DFT results

tetragonal BaCo2V2O8 (I41/acd) | r2SCAN+U | m_h* (ab plane): 23 m0 | m_h* along c: 7.1 m0
orthorhombic NiSO4 (Pmn21) | r2SCAN+U | hole effective mass along [100]: 7.2 m0 | m_h* along c: 10 m0 | hole effective mass along the b axis: 27 m0